DFT results

We ran r2SCAN meta-GGA on Mg2CoTa2O8 [C2/c] (remark: the magnetic order is undecided) and found that its total spin moment per formula unit is 3.00 μB.